First-principles data

| Compound | Symmetry | System | Theory | Remark | Result | lab value |
|---|---|---|---|---|---|---|
| La2MgSn2 | P4/mbm | - | r²SCAN | - | B_0 56 GPa | - |
| Ag₂ScInO₄ | P3̄m1, #164 | N_O defect, 2d site (1/3, 2/3, 0.41), chemical potentials fixed by the decomposition products | r2SCAN with HSE06 band edges | further charges may be stable | defect formation energy ΔH_D,q (q = 0, E_F = E_V) 5.12 eV; defect formation energy ΔH_D,q (q = -1, E_F = E_V) 5.92 eV | - |
| ordered SnTe₀.₅S₁.₅ | C2/m, #12 | - | r2SCAN+rVV10 | - | electron effective mass m* 0.47 mₑ | - |
| aluminum arsenide | - | Pdᵢ diffusion, q=0 | r²SCAN | The lowest form's or the saddle's largest moves, in the smaller cell and then in HSE06, add up to over 0.8 Å, so HSE06's value is less sure | three-dimensional migration energy 0.08 eV | - |
| LaAmCl₆ | P6̄, #174 | - | HSE | - | computed minimum vertical gap between the valence and conduction bands 2.89 eV | - |
| CsCl-type TiRu | - | Sn_Ti defect, 1 out of 16 | GGA-PBEsol | - | ΔE_sub 0.87 eV | - |
| HfZrFeGe₂ | C2/m, #12 | - | r²SCAN | - | Hf 5d orbital occupancy per atom 3.1; E_F-referenced center of mass of the occupied Hf 5d partial DOS -2.66 eV; Zr 4d orbital occupancy per atom 3.1; E_F-referenced center of mass of the occupied Zr 4d partial DOS -2.00 eV; Fe 3d orbital occupancy per atom 6.9; E_F-referenced center of mass of the occupied Fe 3d partial DOS -2.40 eV | - |
| neodymium aluminate | R3̄c, #167 | - | r²SCAN | - | ΔE_f -3.58 eV/atom | formation enthalpy -3.7189 eV/atom (perovskite, 298 K) |
| Ru2ZnSn | Fm-3m | - | r²SCAN | - | ratio of absorption cross-section to particle volume for a small sphere suspended in water at wavelengths of 400 to 700 nm 17 μm²/μm³; ratio of absorption cross-section to particle volume for a small sphere suspended in water at wavelengths of 700 to 1350 nm 12 μm²/μm³ | - |
| Cs₂MoBr₆ | Fm3̄m, #225 | - | AM05 | - | cell volume per atom 33.4 Å³/atom | - |
| Ca3Ta2O8 | I41/a | at 300 K | r²SCAN | - | ω at 50% κ_ph accumulation 46 cm^-1; ω at 90% κ_ph accumulation 222 cm^-1 | - |
| orthorhombic K₂Co₂(SO₄)₃ | - | - | r2SCAN+U | - | hole effective mass along the b axis 18 mₑ | - |
| ordered Mg₀.₇₅Cd₀.₂₅O | Cmmm, #65 | - | r²SCAN | - | electron Fröhlich coupling constant 1.58; polaronic binding energy of a conduction electron 121 meV; polaron effective mass m*_p (electron) 0.42 mₑ; valence-band Fröhlich constant 4.27; polaron binding energy for holes 340 meV; average LO phonon energy 75 meV | - |
| NbZrTi₂O₈ | P422, #89 | - | PBEsol+DMFT | - | max. long-lived d moment (PM state) 0.908 μB; largest instantaneous d-electron local moment 1.515 μB | - |
| tetragonal MnAl(001)/cubic AlAs(100) | - | - | r2SCAN+rVV10 | this method failed a lab check: work of separation | ideal work of separation 2.39 J m⁻² | - |
| CoCu | P6̄m2, #187 | P = 2 GPa | LDA | - | magnetic moment 0.75 Bohr magnetons per atom | - |
| ordered Sr₀.₂₅Ca₀.₇₅Te₀.₅S₀.₅ | Cmmm, #65 | - | r²SCAN | - | hole effective mass (harmonic mean over directions) 0.413 mₑ; maximum phonon frequency at Γ (simulation cell) 263.5 cm^-1; excess enthalpy over a mechanical mixture of Cmmm SrCa₃S₄ and Cmmm SrCa₃Te₄ 100.5 meV/atom | - |
| lanthanum oxysulfate | C2/c, #15 | p-type carriers | r2SCAN+SOC | - | Seebeck coefficient at 900 K and a carrier concentration of 1e+18 cm⁻³ 847 μV/K; Seebeck coefficient at 900 K and a carrier concentration of 1e+19 cm⁻³ 649 μV/K; Seebeck coefficient at 900 K and a carrier concentration of 1e+20 cm⁻³ 450 μV/K; Seebeck coefficient at 900 K and a carrier concentration of 1e+21 cm⁻³ 251 μV/K | - |
| C₂H₁₀GaN | C2/c, #15 | - | r2SCAN+rVV10 | - | Pugh ratio (K/G) 1.74; longitudinal elastic wave velocity (v_l) 3.07 km/s; v_t 1.75 km/s; mean sound velocity v_m 1.95 km/s; θ_D 279 K; minimum lattice thermal conductivity κ_min 0.85 W m⁻¹ K⁻¹ | - |
| Ag₃AuTeSe | R3, #146 | - | r²SCAN | - | ΔE_f -0.10 eV/atom | - |
| Mg₆InBi₅ | P1̄, #2 | - | HSE | - | computed bandgap 0.00 eV | - |
| In2TiF8 | C2/m | - | r2SCAN+U+rVV10 shifted to the HSE06 gap | - | zero-frequency electronic refractive index 1.72; ε_inf 2.96; n(589 nm) 1.78; long-wavelength birefringence 0.159; refractive-index anisotropy at 589 nm 0.211; Abbe's number 14 | - |
| Ir₇Sn | Fm3̄m, #225 | - | GGA-PBEsol | - | B_0 339 GPa | - |
| BaBeSbH | P3m1, #156 | - | AFQMC | - | energy of cohesion 3.418 eV/atom | - |
| SrCa₂Mg₉ | R3̄m, #166 | - | r²SCAN | - | number of interstitial electrons per formula unit 0.20 | - |
| Sc6AlSb2 | P-62m | - | r²SCAN | - | mean Sc Bader volume 14.8 Å³; mean Al Bader volume 38.2 Å³; mean Sb Bader volume 41.4 Å³ | - |
| PtAg₂ | P3̄m1, #164 | - | r²SCAN | - | cell volume per atom 16.3 Å³/atom | - |
| RbBBr₄ | Cmcm, #63 | - | r2SCAN+rVV10 | - | a-axis electron effective mass 0.41 mₑ; electron effective mass along the c axis 1.1 mₑ; electron effective mass m_e* along the b direction 1.9 mₑ | - |
| scandium tellurate | P321, #150 | - | r²SCAN | - | density 4.88 g/cc; decomposition energy ΔE_d (compound minus competing phases) -77 meV/atom; energy of cohesion 5.74 eV/atom | - |
| BaAsS₃ | P2₁/c, #14 | - | r2SCAN+rVV10 | - | 1D u_rms(Ba) at 0 K 0.043 Å; 1D u_rms(As) at 0 K 0.042 Å; 1D u_rms(S) at 0 K 0.059 Å | - |
| Cs₂ZrSb₂ | Ibam, #72 | - | r2SCAN+rVV10 | - | electron effective mass m* 2.80 mₑ | - |
| NbCuCo₄ | F4̄3m, #216 | - | GGA-PBEsol | - | B_0 230 GPa | - |